DFT results

tetragonal ordered Mg0.5Cd0.5Sc (P4/mmm, #123), using the MgSc2In cell parameters by DFT-PBEsol => ρλ perpendicular to the c-axis 12.50 10⁻¹⁶ Ω m², (ρλ)_c 11.92 10⁻¹⁶ Ω m²
tetragonal LiPd2Pt (P4/mmm, #123) by DFT-r2SCAN => ρλ perpendicular to the c-axis 8.987 10⁻¹⁶ Ω m², (ρλ)_c 6.860 10⁻¹⁶ Ω m²
hexagonal GaCdSc (P-6m2, #187), using the ScAgGa cell parameters by DFT-r2SCAN => ρλ perpendicular to the c-axis 13.65 10⁻¹⁶ Ω m², (ρλ)_c 9.568 10⁻¹⁶ Ω m²